CsPuCl5 (Immm) by r²SCAN+U => E<sub>form</sub> -2.13 eV/atom
tetragonal TaCo<sub>4</sub>Al<sub>5</sub> intermetallic (P4/mmm), (001) in-plane biaxial strain of -0.5% by r2SCAN meta-GGA => cell parameter a 2.814 Å, unit-cell parameter c 15.43 Å, crystallographic density D<sub>x</sub> 7.497 g/cm^3, mean nearest-neighbour distance 2.478 Å, distance from aluminum to the closest atom in its first coordination shell 2.440 Å, distance from aluminum to the furthest atom in its first coordination sphere 2.447 Å
triclinic C<sub>8</sub>H<sub>5</sub>N<sub>4</sub>NaO<sub>4</sub> (P-1) by r²SCAN with spin–orbit coupling (remark: The holes are so heavy that they may hop rather than move in bands, which the calculation assumes) => σ/τ (undoped, best-conducting axis, 900 K) 0.00018 ×10¹⁸ per Ω m s
triclinic Zr<sub>2</sub>S<sub>4</sub>Br<sub>3</sub>Cl (P1) by rVV10 => lowest optical phonon frequency at Γ (imaginary shown as negative) 67.90 cm⁻¹
Mg3PdO2(BO3)2 (C2/m), at 600 K by r2SCAN meta-GGA => median free path of the heat carriers 19 nm, median speed of heat-carrying phonons 4.0 km s⁻¹, median relaxation time of heat-carrying phonons 4.6 ps
L12 Fe3Ga (Pm-3m), (311) surface, 6.5 Å film by r2SCAN meta-GGA => magnetic moment 1.97 μB per atom
Cs3Li2UBr9 (P-3m1) by r²SCAN+U => basal-plane hole effective mass 3.9 m0, c-axis hole mass m<sub>h</sub>,c 11 m0
tetragonal LaNiAuGa<sub>2</sub> intermetallic (P4/nmm) by r2SCAN meta-GGA => absolute value of eQV_zz/h at the nickel nucleus 5.10 MHz, highest NQR transition frequency for Ni 2.55 MHz
cubic lanthanum silver nickel oxide LaAg<sub>3</sub>Ni<sub>4</sub>O<sub>12</sub> (Im-3) by r2SCAN meta-GGA => magnetic moment 0.20 μB per atom
cubic lithium magnesium silicide Li<sub>2</sub>MgSi (P-43m), Va<sub>Mg</sub> center, 3c (0, 0.5, 0.5) by r²SCAN with HSE06 band edges => trap level E<sub>t</sub> − E<sub>v</sub> (0/-) 0.01 eV, trap depth E<sub>c</sub> − E<sub>t</sub> (0/-) 0.49 eV, trap level E<sub>t</sub> − E<sub>v</sub> (-/2-) 0.02 eV, trap depth E<sub>c</sub> − E<sub>t</sub> (-/2-) 0.47 eV
triclinic C<sub>10</sub>H<sub>8</sub>Cl<sub>2</sub>CuN<sub>2</sub> (P-1) by r²SCAN+rVV10 => elastic stiffness constant C<sub>44</sub> 7.0 GPa, elastic stiffness constant C<sub>55</sub> 8.4 GPa, elastic stiffness constant C<sub>66</sub> 5.1 GPa, elastic stiffness constant C<sub>14</sub> 0.0 GPa, elastic stiffness constant C<sub>15</sub> -1.6 GPa, elastic stiffness constant C<sub>16</sub> 1.6 GPa
orthorhombic SrMg<sub>4</sub>Ga intermetallic (Cmcm) by r2SCAN meta-GGA => absorption cross section per unit volume of a small sphere in water from 400 to 700 nm 14 μm²/μm³, absorption cross section per unit volume of a small sphere in water from 700 to 1350 nm 5.2 μm²/μm³
monoclinic sodium titanium iodide NaTi<sub>2</sub>I<sub>6</sub> (C2) by r²SCAN+U+rVV10 => net spin magnetisation including spin-orbit coupling 3.01 μB per formula unit
orthorhombic barium magnesium germanide Ba<sub>3</sub>MgGe<sub>2</sub> (Ibam) by HSE06 with spin–orbit coupling => S<sub>c</sub> (undoped, 300 K) -252 uV/K, S<sub>c</sub> (undoped, 600 K) -136 uV/K, S<sub>c</sub> (undoped, 900 K) -83 uV/K
Bi4F15 (R-3c) by r2SCAN meta-GGA => nearest-neighbour Bi–F distance 2.01 Å
TaB<sub>2</sub>(0001) (P6/mmm) on top of LaGaO<sub>3</sub>(110) (Pnma) by r²SCAN+rVV10 (remark: this method failed a lab check: work of separation) => work of separation W<sub>sep</sub> 2.51 J/m²